pyrochlore-type lanthanum zirconate
functional: SevenNet-0+D3(BJ) (machine-learned potential)
volume of the unit cell: 1269 Å³
number of atoms in the cell: 88

Zr2WMoN4 (Cm)
functional: DFT-r2SCAN
volume of the unit cell: 178.4 Å³
number of formula units Z: 2

hexagonal rubidium thallium scandium sulfide RbTlSc2S4 (P-6m2)
functional: DFT-r2SCAN
cell volume V (8 atoms): 190.5 Å³
volume per atom: 23.81 Å³

trigonal calcium magnesium oxide Ca2MgO3 (P-3m1)
functional: MACE-MPA-0 (machine-learned potential)
unit cell volume (6 atoms): 75.44 Å³

tetragonal C1 N2 Nb4 (I4/mmm)
functional: PET-OMAD-S (machine-learned potential)
volume of the unit cell: 166.7 Å³
number of formula units Z: 2
volume per atom: 11.91 Å³

orthorhombic Li1 Mg3 O11 P3 (Pnma)
functional: DFT-r2SCAN
cell volume V: 794.9 Å³
number of atoms in the cell: 72
volume per atom: 11.04 Å³

tetragonal barium manganese antimonide BaMn2Sb2 (I4/mmm)
functional: DFT-PBE
conventional cell volume (10 atoms): 271.0 Å³

CuPS (Imm2)
functional: HSEsol
unit cell volume: 202.7 Å³
number of formula units Z: 4